Task: estimate the r2SCAN+rVV10 shifted to the HSE06 gap result for Na2Pt(OH)6 (P-3).
Answer: index of refraction at 589 nm for light polarized perpendicular to the c-axis 1.78 and refractive index for 589 nm light polarised parallel to the c-axis 1.82